1. HgGaSe (space group P6̄m2, No. 187): r²SCAN unit cell volume 168.5 Å³, number of formula units Z 2, volume per atom 28.08 Å³
2. NbPN₃ (space group C2/c, No. 15): r²SCAN unit cell volume 419.6 Å³, number of atoms in the cell 40, volume per atom 10.49 Å³
3. Na2LiInBr2Cl4 (space group P1): PBEsol unit cell volume (Z = 1) 264.2 Å³, volume per atom 26.42 Å³
4. MnRhBe2 (space group Fm-3m): PBE unit cell volume 168.3 Å³, number of atoms in the cell 16